crystal  space group  system  theory  remark  result
tetragonal Sr2PdAuN  P4/mmm, #123  -  DFT-r2SCAN  -  Pd 4d electron count per atom (filled states) 9.0; band center ε_4d − E_F of occupied Pd states -3.31 eV; Au 5d electron count per atom (filled states) 9.9; band center ε_5d − E_F of occupied Au states -4.69 eV; N 2p electron count per atom (filled states) 4.5; band center ε_2p − E_F of occupied N states -3.30 eV
monoclinic BaSe2O5  P21/c, #14  electrons  HSE06 with spin–orbit coupling  -  peak τ-scaled power factor σS²/τ at 300 K 13 ×10¹⁰ W/(m K² s); peak τ-scaled power factor σS²/τ at 600 K 24 ×10¹⁰ W/(m K² s); peak τ-scaled power factor σS²/τ at 900 K 31 ×10¹⁰ W/(m K² s)
Ba2Pr2Bi3  R-3m  -  r2SCAN+rVV10  4f moments left out; the magnetic order is undecided  maximum atomic magnetic moment μ_max 0.06 μB; magnetization 0.04 T; Fermi-level spin polarization magnitude 45 %
orthorhombic Zn4In2As3I5 (001) surface  Cmm2, #35  -  r2SCAN+rVV10  -  specific surface energy 0.12 J m-2
amorphous Si73Al27 oxide  -  -  a learned potential  -  ρ_mass 2.299 g/cm3; total atom concentration 68.847 atoms/nm³; average cation CN 4.042
CuHg2AlTe4  Pmn21  -  AMSET without the carriers' screening of phonons (r2SCAN's bands fitted to HSE06's, with spin-orbit coupling)  -  ratio of POP to total scattering rate for holes in the pristine crystal at T = 900 K 95 %; AMSET peak σS² along the most favorable axis divided by σS² along the least favorable axis at equal p-type doping and 900 K 1.2; peak thermoelectric power factor (PF) for holes along the most favorable axis calculated with AMSET at 900 K 13.7 μW/(cm K²); AMSET electrical conductivity at 900 K for a hole concentration of 10¹⁹ cm⁻³ 21 S/cm; hole mobility at p = 10¹⁹ cm⁻³ and 900 K (AMSET) 13 cm²/(V s)
cubic Zr3InC  Pm-3m, #221  -  DFT-r2SCAN  -  volume 19.1 Å^3/atom
Cs2Rb2Te3S3  P1  -  a fit to the RPA's screening (on r2SCAN's bands)  -  inverse screening length 1.13 Å⁻¹
trigonal NbTiMoS6  P3m1, #156  +2% biaxial strain in the (0001) plane  r2SCAN+D3(BJ)  -  ε_zz (z normal to the (0001) plane) -0.787 %
rhombohedral Sb2SeS2  R-3m, #166  -  r2SCAN+rVV10  -  formation enthalpy -0.23 eV per atom
rhombohedral Mn2CrTaO6  R3, #146  -  r2SCAN+U  -  largest sphere-integrated spin magnetic moment 4.16 μB
tetragonal Ba2FeO3F  P4/nmm, #129  -  r2SCAN+U  -  n-type DOS effective mass 17 m_e; conduction band effective density of states N_c at 300 K 1.7e+21 cm⁻³; ΔE to next CB (same spin) 0.00 eV; hole effective mass m_p* 1.3 m_e; m_dh* 5.0 m_e; hole effective density of states (Nv) at 300 K 2.8e+20 cm⁻³
amorphous 74SiO2–26BaO (mol%)  -  -  r2SCAN+rVV10  a learned potential made the glass  constant-volume specific heat (harmonic approximation, 500 K) 0.659 J/g·K; constant-volume specific heat (harmonic approximation, 600 K) 0.696 J/g·K
I4/mcm Cr5B3(001)/F-43m ZnS(100)  -  -  r2SCAN+rVV10 with HSE06 band edges  this method failed a lab check: a barrier's change between two metals on one substrate  electron Schottky barrier 1.56 eV; hole Schottky barrier 1.84 eV
tetragonal InPO3  P-421c, #114  -  r2SCAN+rVV10  -  ⟨q_Bader⟩(In) 0.88 e; ⟨q_Bader⟩(P) 3.85 e; ⟨q_Bader⟩(O) -1.58 e
CrMn2Ni  Fm-3m  -  DFT (LDA)  doubtful  volume 10.6 Å^3/atom